Computed values

| crystal | space group | theory | energy relative to the composition-weighted average of ReSTe and ReSSe in their F-43m forms [meV atom⁻¹] |
|---|---|---|---|
| Re4S4Te3Se | R3m | HISS | 11.58 |